DFT results

Cr2Ni3Pt3 [Pmmm]; DFT-r2SCAN; site-projected magnetic moment of Cr: 2.93 μ_B